Calculated properties

crystal  symmetry  theory  result
LuHAt2  P63/mmc  r²SCAN+D3(BJ)  unit-cell volume (Z = 2) 218.5 Å³; volume per atom 27.31 Å³
GeSiO4  P-6m2  MACE-MPA-0 (machine-learned potential)  volume of the conventional unit cell (12 atoms) 230.7 Å³
Sc4BBr3Cl2  C2/m  MACE-MPA-0 (machine-learned potential)  unit cell volume 460.4 Å³; number of formula units Z 2; volume per atom 23.02 Å³
Tl3Cd2NpSe6  C2/m  r²SCAN+rVV10  volume of the conventional unit cell (Z = 2) 648.0 Å³; volume per atom 27.00 Å³
MnCaB3O7  Cmme  PBE+U  unit cell volume 440.2 Å³; number of formula units Z 4; volume per atom 9.170 Å³
NbS2  P-3m1  GFN1-xTB (tight binding)  unit-cell volume (3 atoms) 45.92 Å³
WLa2N3  Immm  DFT-r2SCAN  volume of the unit cell 190.7 Å³; number of formula units Z 2
Cu2CaSr  Fm-3m  optPBE-vdW  unit-cell volume 399.3 Å³; number of atoms in the cell 16; volume per atom 24.96 Å³
LiNa3Cs2SbAs  Pm  DFT-PBEsol  cell volume (8 atoms) 271.0 Å³
Pd3NiTiZr2As4  Pm  DFT-r2SCAN  unit cell volume (Z = 1) 190.3 Å³
Pt3PdSr2Ge4  P-4m2  DFT-r2SCAN  unit cell volume 196.8 Å³; number of atoms in the cell 10
IrKCs2H6  Fm-3m  DFT-PBEsol  unit cell volume (Z = 4) 665.8 Å³; volume per atom 16.65 Å³
Ga8HfNa  C2/m  DFT-PBEsol  unit-cell volume 377.0 Å³; number of atoms in the cell 20; volume per atom 18.85 Å³
stishovite (SiO2)  P42/mnm  PBEsol+D3(BJ)  cell volume V (Z = 2) 46.59 Å³; volume per atom 7.764 Å³
SbAlO3  Pm-3m  MS2  volume of the unit cell 51.68 Å³; number of formula units Z 1
NiAgSb2  P-3m1  vdW-DF3-opt2  cell volume 82.38 Å³; number of atoms in the cell 4
Al4Pd3Ni  Im-3m  DFT-PBE  volume of the conventional unit cell (Z = 2) 224.3 Å³; volume per atom 14.02 Å³
Bi8Ba7TeCl40  P2  HSEsol  cell volume 1913 Å³; number of atoms in the cell 56; volume per atom 34.16 Å³
Tl3Sr5  I4/mcm  DFT-r2SCAN  unit cell volume (Z = 4) 1259 Å³
Ga2ZnSiN4  Pmm2  optPBE-vdW  unit cell volume 90.60 Å³; number of atoms in the cell 8; volume per atom 11.32 Å³
Mn3Cu2Te4  I-42m  r²SCAN+rVV10  cell volume V 459.0 Å³; number of formula units Z 2; volume per atom 25.50 Å³
Ag3BrI2  Imm2  DFT-PBEsol  volume of the unit cell 383.4 Å³; number of atoms in the cell 12
Cu4Ag3Rh  I4/mmm  DFT-r2SCAN  conventional cell volume 222.3 Å³; number of atoms in the cell 16
Cu4Ni2Y  I4/mmm  DFT-PBEsol  cell volume (Z = 2) 183.2 Å³; volume per atom 13.09 Å³